Bi4SbS7 (space group Cm) by r2SCAN+rVV10 -> density 6.44 g/cm³
SrSnN2 (space group R-3m) by r2SCAN+rVV10 -> density 6.79 g/cm³, energy above competing phases 56 meV/atom, cohesive energy 4.24 eV/atom
PbBAsO₅ (space group P3₁, no. 144) by DFT (r2SCAN) -> density 6.04 g/cm³, energy above competing phases 3 meV/atom, cohesive energy 5.05 eV/atom [expt.: PbBAsO5 (phase not stated): density = 6.098 g/cm³ (single crystal, X-ray density)]
HoIr (space group Pm-3m) by DFT (r2SCAN) -> density 15.27 g/cm³, energy above competing phases -22 meV/atom, states at Fermi level 0.27 per eV per atom
NaMoO₂ (space group P6₃mc, no. 186) by r2SCAN+U -> density 5.29 g/cm³, energy above competing phases 41 meV/atom
MnPdGe₂ (space group P31m, no. 157) by DFT (r2SCAN) -> density 7.38 g/cm³, energy above competing phases 55 meV/atom, cohesive energy 4.02 eV/atom, states at Fermi level 0.31 per eV per atom
YSc₃O₆ (space group Ia3̄, no. 206) by DFT (r2SCAN) -> density 4.21 g/cm³, energy above competing phases 33 meV/atom, cohesive energy 7.15 eV/atom
RbTlTiO₃ (space group Cmcm, no. 63) by r2SCAN+rVV10 -> density 5.71 g/cm³, energy above competing phases 22 meV/atom, cohesive energy 5.14 eV/atom
RbMnCl3·2H2O (space group P-1) by r2SCAN+U -> density 2.63 g/cm³ [expt.: density = 2.6 g/cm³ (β, 293 K, flotation)]
Sc6WN8 (space group Fm-3m) by DFT (r2SCAN) -> density 5.29 g/cm³, cohesive energy 6.50 eV/atom
Cs2RbO (space group P-3m1) by r2SCAN+rVV10 -> density 3.19 g/cm³, energy above competing phases 103 meV/atom, cohesive energy 2.10 eV/atom, states at Fermi level 0.20 per eV per atom
Pd₂InTe (space group P6̄m2, no. 187) by DFT (r2SCAN) -> density 9.13 g/cm³, energy above competing phases 31 meV/atom, cohesive energy 3.68 eV/atom, states at Fermi level 0.50 per eV per atom
bismuth diselenide (space group C2/m, no. 12) by r2SCAN+rVV10 -> density 7.30 g/cm³, energy above competing phases 15 meV/atom, cohesive energy 3.00 eV/atom
K₂Ca₂Si₂O₇ (space group P6₃/mmc, no. 194) by r2SCAN+rVV10 -> density 2.75 g/cm³, energy above competing phases 83 meV/atom, cohesive energy 5.69 eV/atom
MnFe₄Al₃ (space group P4/mmm, no. 123) by DFT (r2SCAN) -> density 5.82 g/cm³
MnCo₈ (space group I4/mmm, no. 139) by r2SCAN+rVV10 -> density 8.83 g/cm³, cohesive energy 4.80 eV/atom, states at Fermi level 0.57 per eV per atom
Na2Mn2S3 (space group C2/c) by r2SCAN+rVV10 -> density 2.89 g/cm³, energy above competing phases -22 meV/atom, cohesive energy 3.87 eV/atom
Ta₄Fe₄Ru₄Al₃Sn (space group P4̄3m, no. 215) by DFT (r2SCAN) -> density 11.41 g/cm³, energy above competing phases 93 meV/atom, cohesive energy 6.02 eV/atom, states at Fermi level 0.21 per eV per atom
LiYTi₂O₆ (space group Pmc2₁, no. 26) by DFT (r2SCAN) -> density 4.41 g/cm³, cohesive energy 6.59 eV/atom
neodymium oxycarbonate (space group Cmcm, no. 63) by DFT (r2SCAN) -> density 5.81 g/cm³, energy above competing phases -54 meV/atom [expt.: Nd2O2(CO3) (P63/mmc): density = 5.89 g/cm³]
InTaF₆ (space group P1, no. 1) by DFT (r2SCAN) -> density 5.21 g/cm³
amorphous Zr53B25Nb22 by DFT (r2SCAN) (remark: a learned potential made the glass) -> density 6.64 g/cm³
InMoO₆ (space group P2, no. 3) by r2SCAN+rVV10 -> density 4.20 g/cm³, energy above competing phases 79 meV/atom, cohesive energy 4.80 eV/atom
Ba₂La₆Ni₈Sn₁₅Sb (space group Pmm2, no. 25) by DFT (r2SCAN) -> density 7.47 g/cm³, energy above competing phases 25 meV/atom, cohesive energy 4.30 eV/atom, states at Fermi level 0.45 per eV per atom